1. amorphous Si50Al35Y15 oxide: r²SCAN with HSE06's shift (remark: a learned potential made the glass) computed Tauc gap 6.60 eV, refractive index at 633 nm 1.608
2. trigonal Cu2ScGaO4 in #164, fluorine substitutional on oxygen (F_O), Wyckoff 2d, x = 1/3, y = 2/3, z = 0.09: r²SCAN with HSE06 band edges transition level above valence band (+1/0) 2.46 eV, transition level below conduction band (+1/0) 0.06 eV
3. orthorhombic SrZnPd4 in #65: HSE density of states within about 0.4 eV of the Fermi level 0.301 states/eV per atom, shear modulus (Hill average) 41.54 GPa, Young's modulus (Hill average) 109.5 GPa, highest zone-centre vibration of the computed cell 224.3 cm⁻¹, Poisson's ratio (Hill average) 0.318, longitudinal speed of sound in a polycrystal 4.240 km/s
4. ZnAl2B2ON4 in P21: r²SCAN density 3.64 g/cm³, cohesive energy 5.69 eV/atom
5. tetragonal SrZn2InGe in #107: r²SCAN absorption of a small sphere in water (400 to 700 nm) 11 μm²/μm³, absorption of a small sphere in water (700 to 1350 nm) 7.1 μm²/μm³
6. tetragonal Mg2HfV in #83: r²SCAN net moment 0.00 μB/atom
7. monoclinic CeFe2Cl8 in #12: r²SCAN+U+rVV10 mean Bader charge (Ce) 2.18 e, mean Bader charge (Fe) 1.37 e, mean Bader charge (Cl) -0.61 e
8. monoclinic IrSnTe4 in #10: r²SCAN+D3(BJ) elastic Debye temperature 202.7 K
9. LiSrMoF6 in P312: r²SCAN+U energy of formation -3.36 eV/atom
10. Ba4RhAuZn2 in P-6m2: r²SCAN resistivity rise at 300 K 0.34 % per K, resistivity at 77 K 16 μΩ cm, resistivity of 8nm wire along best of three axes at 300 K 89 μΩ cm, current weighted mean free path at 300 K 7.1 nm, Drude lifetime at 300 K 16 fs, electronic thermal conductivity by Wiedemann Franz at 300 K 10 W/(m K)
11. monoclinic Ca2ZnF6 in #14: r²SCAN energy above hull 76 meV/atom, cohesive energy 4.83 eV/atom, density 3.48 g/cm³
12. MgO(100) [Fm-3m] on a TiN(100) [Fm-3m] substrate: r²SCAN+rVV10 (remark: this method missed its lab check) static permittivity of the film's bulk crystal along the normal 9.38, electronic permittivity of the film's bulk crystal along the normal 3.01
13. MnCoPtGa, (110) film, about 8 Å thick, with Fe for the outermost Co: r²SCAN density of states within about 0.2 eV of the Fermi level 0.395 states/eV per atom, spin polarisation near the Fermi level -12.92 %, largest spin moment on one atom 4.114 μB
14. CuSe in Cmcm, (110) surface, ending in Cu over 2 Cu: r²SCAN work function 5.21 eV
15. orthorhombic WCuAl in #69: HSE volume 14.3 Å³/atom
16. orthorhombic BaCa2Ga in #63: r²SCAN plasma frequency 0.85 eV, rms Fermi velocity 2.75 ×10⁵ m/s, resistivity times mean free path 220 ×10⁻¹⁶ Ω m², lowest plasma frequency 0.81 eV, highest plasma frequency 0.87 eV, resistivity times mean free path along best axis 198 ×10⁻¹⁶ Ω m²
17. monoclinic CoH2Br2 in #12: r²SCAN+U+rVV10 site moments (Co) 2.67 μB, site moments (Br) 0.11 μB
18. triclinic Rb2OsBrCl6 in #2: r²SCAN+rVV10 nearest neighbours (Os–Cl) 2.28 Å, nearest neighbours (Rb–Cl) 3.37 Å, nearest neighbours (Br–Cl) 3.49 Å
19. rhombohedral BaPdCuAl in #160: r²SCAN reflectance (450 nm) 49 %, reflectance (550 nm) 56 %, reflectance (633 nm) 62 %, reflectance (650 nm) 62 %
20. monoclinic Sr3Pa2MgP6 in #12: r²SCAN+rVV10 shifted to the HSE06 gap refractive index at long wavelengths 3.26, electronic permittivity 10.7, refractive index at 589 nm 4.09, birefringence at long wavelengths 0.281, birefringence at 589 nm 0.489, onset of direct absorption at 1 per μm 1.64 eV
21. Bi3AsTe6 in R3m: the study of doping limits (r²SCAN+rVV10, against HSE06's band edges) n-type doping limit below the conduction-band bottom 0.12 eV, p-type doping limit above the valence-band top 0.12 eV
22. tetragonal Sc5RhIn4 in #123: r²SCAN energy of formation -0.65 eV/atom
23. orthorhombic Pd2PtAg in #47, spin-orbit: if heavy: the Boltzmann equation for a metal (on r²SCAN's electron-phonon coupling, with PBEsol's spin-orbit correction) phonon-limited resistivity at 300 K in r2SCAN, with any correction for spin-orbit coupling 22.66 μΩ cm, phonon-limited resistivity at 300 K along the best direction 19.62 μΩ cm, ratio of the highest to the lowest resistivity by direction 1.33, mean free path of electrons at 300 K in r2SCAN, with any correction for spin-orbit coupling 5.8 nm, Drude lifetime of the electrons at 300 K in r2SCAN, with any correction for spin-orbit coupling 11.3 fs, resistivity at 300 K of a square wire 8 nm wide in r2SCAN, with any correction for spin-orbit coupling 26.6 μΩ cm
24. triclinic BaTi6O13(001) in #2, terminated by 2 O over Ti, from the bulk band edges: HSE surface electron affinity 3.92 eV
25. orthorhombic SrGa2O4 in #62: r²SCAN shear modulus 89 GPa, Young's modulus 228 GPa
26. NiAs-type PtBi, Mo at infinite dilution: r²SCAN (remark: it replaces Bi) heat of solution at saturation 2.22 eV, change of volume -9.0 Å³ per solute atom, solute moment 1.4 μB
27. orthorhombic BaPd2In3 in #63: r²SCAN electrons per atom (filled shells, Ba 5p) 5.9, band centre from the Fermi level (filled shells, Ba 5p) -14.09 eV, electrons per atom (filled shells, Pd 4d) 9.4, band centre from the Fermi level (filled shells, Pd 4d) -3.09 eV, electrons per atom (filled shells, In 5s) 1.2, band centre from the Fermi level (filled shells, In 5s) -5.81 eV
28. monoclinic MgAgAu4(110) in #12, terminated by half a layer of Ag over Au: r²SCAN surface energy 1.07 J/m2
29. monoclinic Mg3Cd3SeSTe4 in #8, superlattice, 1/1 stacking: revTPSS (remark: doubtful: it includes the strain energy of another functional's geometry) energy of formation -0.74 eV/atom
30. SnSiO4 in C2221: r²SCAN50+SOC computed smallest direct gap 8.451 eV
31. hexagonal Sc2Hf3GaSb3 in #193: HSE computed band gap 0.00 eV
32. monoclinic La5Au in #8: r²SCAN magnetisation 0.009 T, spin polarisation at Fermi level -5 %